According to r²SCAN+rVV10, Sr3Pd2Sb4 [C2/m] has a nearest neighbours (Pd–Sb) of 2.57 Å, a nearest neighbours (Sr–Pd) of 3.30 Å and a nearest neighbours (Sr–Sb) of 3.38 Å.
According to r²SCAN+rVV10, Y8CP3Te4 [R-3m] has an elastic constant (C11) of 152 GPa, an elastic constant (C12) of 38.7 GPa, an elastic constant (C13) of 52.8 GPa, an elastic constant (C33) of 141 GPa, an elastic constant (C44) of 64.1 GPa and an elastic constant (C14) of -18.5 GPa.
According to r²SCAN, Ti2ON [P4/mmm] has an electrons per atom (filled shells, Ti 3d) of 2.6, a band centre from the Fermi level (filled shells, Ti 3d) of -3.64 eV, an electrons per atom (filled shells, O 2p) of 5.0, a band centre from the Fermi level (filled shells, O 2p) of -8.02 eV, an electrons per atom (filled shells, N 2p) of 4.2 and a band centre from the Fermi level (filled shells, N 2p) of -5.67 eV.
At the r²SCANh level, Ce3Ga3Ge2O10S3 [P-62c] (r²SCAN-relaxed geometry) shows a computed least direct gap of 2.40 eV.